Calculated properties

Crystal  Functional  Conventional cell volume [Å³]  Number of atoms in the cell
CaF2-type nickel disilicide  DFT (LDA)  152.1  12